Calculated properties

AlIr2VY (No. 119) / BEEF-vdW / volume of the unit cell (Z = 2) 181.3 Å³
alpha-InCl (P213) / MS2 / cell volume (64 atoms) 1813 Å³
Al2S3 (I41/amd) / HSE06 / cell volume V (Z = 16) 1483 Å³
MgSrPdAg (R3m) / r²SCAN / cell volume (hexagonal axes) 295.5 Å³ / number of formula units Z 3 / volume per atom 24.63 Å³
K2HfBrI5 (I4mm) / PBEsol / volume of the conventional unit cell 710.2 Å³ / number of formula units Z 2
Al2Ti6C (No. 225) / MS-PBEl / unit cell volume 563.7 Å³ / number of atoms in the cell 36
Lu3PtAu2Sn3 (Imm2) / PBEsol / unit cell volume (Z = 2) 418.7 Å³
Ti3WN2 (Imma) / PBEsol / cell volume 287.7 Å³ / number of formula units Z 4
AgCuC8N6 (No. 8) / r²SCAN+D3(BJ) (remark: doubtful: it relaxed to a cell whose proportions differ from the given one's by over 8%) / volume of the unit cell 452.5 Å³ / number of formula units Z 2 / volume per atom 14.14 Å³
SrCu (R-3m) / r²SCAN / volume of the conventional unit cell (hexagonal axes) 374.3 Å³ / number of atoms in the cell 12
Ni2CoPtSi8 (No. 8) / SevenNet-0 (machine-learned potential) / cell volume V (24 atoms) 333.5 Å³
ZrNb2C2 (Immm) / r²SCAN+SOC / cell volume 141.6 Å³ / number of atoms in the cell 10